Calculated properties

HSE06+D3 gives BiCmBr6 (R3, no. 146) a theoretical min. direct gap of 4.56 eV and a theoretical density of 5.80 g cm⁻³.
HSE06 gives Ba2TiSiO6 (Cm, no. 8) a theoretical min. direct gap of 5.43 eV.
HSE06 predicts that SrCa2MoO6 (P21/c) has a theoretical min. direct gap of 4.00 eV.
HSE06 gives Mg2TeO4F2 (C2/m, no. 12) a theoretical min. direct gap of 3.67 eV.